Calculations on RbMnBrCl2 (space group R-3m) with r²SCAN+U+rVV10 yield a me* (DOS) of 3.6 m_e, a Nc at 300 K of 1.7e+20 per cm³, an energy offset of the next same-spin conduction band of 0.00 eV, an effective mass (holes) of 4.6 m_e, a DOS effective mass m*_DOS (holes) of 9.7 m_e and an effective density of states at the valence band edge at 300 K of 7.6e+20 per cm³.
Calculations on C12H16N2NiO8 (space group P-1) with r²SCAN+rVV10 yield a me* (DOS) of 11 m_e, a Nc at 300 K of 8.6e+20 per cm³, an energy offset of the next same-spin conduction band of 0.00 eV, an E_CBM(opposite spin) − E_CBM of 0.02 eV, an effective mass (holes) of 10 m_e and a DOS effective mass m*_DOS (holes) of 6.8 m_e.
With r²SCAN+rVV10, we obtain for K4Na3AgCl8 (space group R-3m) a me* (DOS) of 0.45 m_e, a Nc at 300 K of 7.5e+18 per cm³, a splitting between the lowest and second-lowest conduction bands of 1.84 eV, an effective mass (holes) of 11 m_e, a DOS effective mass m*_DOS (holes) of 18 m_e and an effective density of states at the valence band edge at 300 K of 1.9e+21 per cm³.
With r²SCAN+rVV10, we obtain for K3AuBr2 (space group I4/mmm) a me* (DOS) of 2.4 m_e, a Nc at 300 K of 9.4e+19 per cm³, a splitting between the lowest and second-lowest conduction bands of 1.11 eV, an effective mass (holes) of 4.7 m_e, a DOS effective mass m*_DOS (holes) of 10 m_e and an effective density of states at the valence band edge at 300 K of 8.4e+20 per cm³.
With r2SCAN meta-GGA, we obtain for ordered Ba0.5Sr0.5HfO3 (space group I-42m) a me* (DOS) of 1.4 m_e, a Nc at 300 K of 4.4e+19 per cm³, a splitting between the lowest and second-lowest conduction bands of 0.00 eV, an effective mass (holes) of 2.4 m_e, a DOS effective mass m*_DOS (holes) of 9.2 m_e and an effective density of states at the valence band edge at 300 K of 7e+20 per cm³.
Calculations on Fr2EuBr4 (space group I4/mmm) with r²SCAN+rVV10 yield a me* (DOS) of 0.24 m_e, a Nc at 300 K of 2.9e+18 per cm³, an energy offset of the next same-spin conduction band of 0.20 eV, an E_CBM(opposite spin) − E_CBM of 0.05 eV, an effective mass (holes) of 24 m_e and a DOS effective mass m*_DOS (holes) of 17 m_e.
With r²SCAN+rVV10, we obtain for Sr4SnI4 (space group C2/m) a me* (DOS) of 0.54 m_e, a Nc at 300 K of 1e+19 per cm³, a splitting between the lowest and second-lowest conduction bands of 0.61 eV, an effective mass (holes) of 0.71 m_e, a DOS effective mass m*_DOS (holes) of 1.7 m_e and an effective density of states at the valence band edge at 300 K of 5.6e+19 per cm³.
Calculations on Na4SnO3 (space group Cc) with r2SCAN meta-GGA yield a me* (DOS) of 2.8 m_e, a Nc at 300 K of 1.2e+20 per cm³, a splitting between the lowest and second-lowest conduction bands of 0.65 eV, an effective mass (holes) of 2.3 m_e, a DOS effective mass m*_DOS (holes) of 2.6 m_e and an effective density of states at the valence band edge at 300 K of 1.1e+20 per cm³.
Calculations on Ba4HfAs4 (space group P42/nmc) with r²SCAN+rVV10 yield a me* (DOS) of 0.92 m_e, a Nc at 300 K of 2.2e+19 per cm³, a splitting between the lowest and second-lowest conduction bands of 0.15 eV, an effective mass (holes) of 0.84 m_e, a DOS effective mass m*_DOS (holes) of 1.5 m_e and an effective density of states at the valence band edge at 300 K of 4.6e+19 per cm³.
With r²SCAN+rVV10, we obtain for Rb2ErInI6 (space group R-3) a me* (DOS) of 1.6 m_e, a Nc at 300 K of 5.3e+19 per cm³, a splitting between the lowest and second-lowest conduction bands of 0.29 eV, an effective mass (holes) of 1.3 m_e, a DOS effective mass m*_DOS (holes) of 2.7 m_e and an effective density of states at the valence band edge at 300 K of 1.1e+20 per cm³.
With r2SCAN meta-GGA, we obtain for KZn2(HPO4)(PO4) (space group P-1) a me* (DOS) of 0.54 m_e, a Nc at 300 K of 9.8e+18 per cm³, a splitting between the lowest and second-lowest conduction bands of 1.64 eV, an effective mass (holes) of 8.0 m_e, a DOS effective mass m*_DOS (holes) of 11 m_e and an effective density of states at the valence band edge at 300 K of 9e+20 per cm³.
Calculations on K4Ag3O6 (space group C2/m) with r2SCAN meta-GGA yield a me* (DOS) of 15 m_e, a Nc at 300 K of 1.4e+21 per cm³, an energy offset of the next same-spin conduction band of 0.05 eV, an effective mass (holes) of 3.6 m_e, a DOS effective mass m*_DOS (holes) of 6.2 m_e and an effective density of states at the valence band edge at 300 K of 3.9e+20 per cm³.
Calculations on Sr9Co2Mn5O21 (space group C2/c) with r²SCAN+U yield a me* (DOS) of 14 m_e, a Nc at 300 K of 1.3e+21 per cm³, an energy offset of the next same-spin conduction band of 0.00 eV, an effective mass (holes) of 40 m_e, a DOS effective mass m*_DOS (holes) of 16 m_e and an effective density of states at the valence band edge at 300 K of 1.6e+21 per cm³.
With r²SCAN+rVV10, we obtain for K2PaS3 (space group C2/m) a me* (DOS) of 9.1 m_e, a Nc at 300 K of 6.8e+20 per cm³, an energy offset of the next same-spin conduction band of 0.01 eV, a DOS effective mass m*_DOS (holes) of 31 m_e, an effective density of states at the valence band edge at 300 K of 4.2e+21 per cm³ and an energy separation to the next valence band of the same spin of 2.34 eV.
Calculations on rubidium metasilicate (space group P2_1/c) with r2SCAN meta-GGA yield a me* (DOS) of 0.48 m_e, a Nc at 300 K of 8.2e+18 per cm³, a splitting between the lowest and second-lowest conduction bands of 0.55 eV, a DOS effective mass m*_DOS (holes) of 21 m_e, an effective density of states at the valence band edge at 300 K of 2.5e+21 per cm³ and a ΔE(VB1–VB2) of 0.00 eV.
Calculations on C6H5FN2O4 (space group Pc) with r²SCAN+rVV10 yield a me* (DOS) of 12 m_e, a Nc at 300 K of 1.1e+21 per cm³, a splitting between the lowest and second-lowest conduction bands of 0.02 eV, an effective mass (holes) of 10 m_e, a DOS effective mass m*_DOS (holes) of 8.7 m_e and an effective density of states at the valence band edge at 300 K of 6.5e+20 per cm³.
With r2SCAN meta-GGA, we obtain for KCuAsO4 (space group I-4) a me* (DOS) of 17 m_e, a Nc at 300 K of 1.8e+21 per cm³, an energy offset of the next same-spin conduction band of 2.82 eV, an E_CBM(opposite spin) − E_CBM of 2.07 eV, an effective mass (holes) of 6.8 m_e and a DOS effective mass m*_DOS (holes) of 10 m_e.
Calculations on K2Be3Mn2F12 (space group P213) with r²SCAN+U yield a me* (DOS) of 0.46 m_e, a Nc at 300 K of 7.8e+18 per cm³, an energy offset of the next same-spin conduction band of 0.94 eV, an E_CBM(opposite spin) − E_CBM of 0.04 eV, an effective mass (holes) of 18 m_e and a DOS effective mass m*_DOS (holes) of 13 m_e.
With r²SCAN+U, we obtain for CaCo(CO3)2 (space group R-3) a me* (DOS) of 6.4 m_e, a Nc at 300 K of 4e+20 per cm³, an energy offset of the next same-spin conduction band of 0.87 eV, an effective mass (holes) of 3.2 m_e, a DOS effective mass m*_DOS (holes) of 6.1 m_e and an effective density of states at the valence band edge at 300 K of 3.8e+20 per cm³.
Calculations on InGa3O6 (space group P-1) with r2SCAN meta-GGA yield a me* (DOS) of 0.25 m_e, a Nc at 300 K of 3.1e+18 per cm³, a splitting between the lowest and second-lowest conduction bands of 3.57 eV, an effective mass (holes) of 5.1 m_e, a DOS effective mass m*_DOS (holes) of 15 m_e and an effective density of states at the valence band edge at 300 K of 1.4e+21 per cm³.
Calculations on RbCu2AuS2 (space group C2/m) with r²SCAN+rVV10 yield a me* (DOS) of 0.51 m_e, a Nc at 300 K of 9.2e+18 per cm³, a splitting between the lowest and second-lowest conduction bands of 0.97 eV, an effective mass (holes) of 0.65 m_e, a DOS effective mass m*_DOS (holes) of 0.71 m_e and an effective density of states at the valence band edge at 300 K of 1.5e+19 per cm³.
With r²SCAN+rVV10, we obtain for ZnIn2Te2Se2 (space group C2) a me* (DOS) of 0.15 m_e, a Nc at 300 K of 1.5e+18 per cm³, a splitting between the lowest and second-lowest conduction bands of 0.88 eV, an effective mass (holes) of 0.34 m_e, a DOS effective mass m*_DOS (holes) of 0.79 m_e and an effective density of states at the valence band edge at 300 K of 1.8e+19 per cm³.
With r²SCAN+rVV10, we obtain for ordered TlI0.5Cl0.5 (space group R3m) a me* (DOS) of 1.2 m_e, a Nc at 300 K of 3.1e+19 per cm³, a splitting between the lowest and second-lowest conduction bands of 1.38 eV, an effective mass (holes) of 0.42 m_e, a DOS effective mass m*_DOS (holes) of 0.41 m_e and an effective density of states at the valence band edge at 300 K of 6.5e+18 per cm³.
With r2SCAN meta-GGA, we obtain for BaZn2(BO3)2 (space group P2_12_12_1) a me* (DOS) of 0.48 m_e, a Nc at 300 K of 8.3e+18 per cm³, a splitting between the lowest and second-lowest conduction bands of 0.84 eV, an effective mass (holes) of 18 m_e, a DOS effective mass m*_DOS (holes) of 20 m_e and an effective density of states at the valence band edge at 300 K of 2.2e+21 per cm³.